Simulation summary

| Crystal | Symmetry | Functional | Energy separation between the CBM and the opposite-spin conduction band edge [eV] | Vertical energy gap from the conduction band edge to the next band up [eV] | Smallest energy separation to the next band among states near the valence band maximum [eV] | Effective hole mass m_h* along the direction of smallest mass [m_0] | Highest hole effective mass in any crystal direction [m_0] | Absolute VBM offset between spin channels [eV] |
|---|---|---|---|---|---|---|---|---|
| Ca2HfO4 | Pbam | a calculation of effective masses (r2SCAN on HSE06's structure, without spin-orbit coupling) | 0.00 | 0.51 | 0.00 | 1.99 | 5.24 | 0.00 |